AsHSr₂ (P4/mmm, no. 123) / GGA-PBEsol / conventional cell volume (4 atoms): 102.2 Å³
In2NiF4 (I4/mmm) / PET-OMat-S (machine-learned potential) (remark: not the ground state) / cell volume V: 239.8 Å³ / number of atoms in the cell: 14
BaO₂Sr (R3̄m, no. 166) / r2SCAN+rVV10 / cell volume (hexagonal axes): 227.0 Å³ / number of formula units Z: 3
Zn2InSbO6 (R3) / r²SCAN / volume of the conventional unit cell (hexagonal axes, 30 atoms): 339.9 Å³
Ag₂AuSb (P3̄m1, no. 164) / r²SCAN / cell volume: 80.09 Å³ / number of atoms in the cell: 4
AlBNP (Pmm2, no. 25) / r²SCAN / cell volume (Z = 1): 44.60 Å³
thionyl fluoride (Pmn2₁, no. 31) / r2SCAN+rVV10 / cell volume V (8 atoms): 129.1 Å³ / volume per atom: 16.14 Å³
BO₄V (I4₁/amd, no. 141) / r²SCAN / conventional cell volume: 190.1 Å³ / number of atoms in the cell: 24